First-principles data

Cs2RbHf3Ge3SbO16 in Cm
functional: HSE06, on the structure from r2SCANh
electronic permittivity in HSE06: 2.46